DFT results

At the r2SCAN meta-GGA level, NpCoGe [P-1] shows an energy above the convex hull of 15 meV/atom, a cohesive energy of 4.79 eV per atom, a density of states at the Fermi level of 0.75 per eV per atom, a γ_band of 5.34 mJ/(mol K²), a mass per unit volume of 10.78 g/cc and a formation energy E_f calculated with spin–orbit coupling (SOC) of -0.438 eV per atom.

According to PBEsol+DMFT, nickel germanide (NiGe) [P4/nmm] has a coefficient of the T-linear term in the electronic heat capacity of 1.626 mJ/(mol K²).